Calculated properties

Calculations on LiSeAsS (Pm) with PET-MAD-S 1.6 (machine-learned potential) yield an E_f of -0.7 eV/atom.
Calculations on SrMgGa2Al (I-4m2) with r2SCAN yield a volume per atom of 22 Å³/atom.
Calculations on 1T-VSe2 (P-3m1) with AM05 (remark: it relaxed far from the starting structure) yield an E_f of -0.7 eV/atom.
With HSE06, we obtain for W2MoSe2S4 (P-6m2) a high-frequency dielectric constant ε_∞ of 10.6, a refraction index of 3.25, an optical birefringence of 1.448, a sub-gap reflectivity R of 0.280 and an optical polarizability of 31.9 Å³ per formula unit.
Calculations on La2ZrS5 (Pnma) with r²SCANh yield a calculated direct band gap of 1.96 eV.
Calculations on SrAl2As2O7 (R32) with r2SCAN yield a static dielectric constant κ of 7.
Calculations on TlPrMo2O8 (P4/nnc) with r2SCAN yield a maximum phonon frequency of 937 cm^-1, a mean phonon frequency of 345 cm^-1, a Θ_D from the first moment of the phonon DOS of 662 K, a width of the largest phonon bandgap of 389 cm^-1, a zero-point energy (ZPE) of 64.2 meV/atom and a mass-specific isochoric heat capacity at 298 K of 0.346 J/g·K.
With r²SCAN+rVV10, we obtain for Mg2CdZn2Te5 (I-4m2) a r2SCAN Boltzmann-transport lattice thermal conductivity κ_l along the best-conducting direction at 300 K of 6.46 W/(m·K) and an increase in lattice thermal conductivity on isotopic purification at 300 K (dispersion-corrected r2SCAN) of 2.62 %.
Calculations on ZnGeF6 (P-31c) with r2SCAN yield a magnitude of the Ge quadrupole coupling constant of 2.54 MHz, a highest pure quadrupole resonance frequency of germanium of 0.424 MHz, a V_zz(F) of 16.1 ×10²¹ V/m² and an electric field gradient asymmetry η at the fluorine nucleus of 0.21.
With HSE06, we obtain for Ba2MnReO6 (Fm-3m) a calculated direct band gap of 1.20 eV.
With r2SCAN, we obtain for AgAlSeS (I2_12_12_1) an effective hole mass parallel to b of 1.2 m0, a m_h* along a of 1.4 m0 and an effective mass of holes in the c direction of 2.0 m0.
With r2SCAN, we obtain for the 119Sn Mössbauer spectrum of Ni10SnP3 (P-3m1) an average isomer shift relative to CaSnO3 or SnO2 of 1.44 mm/s.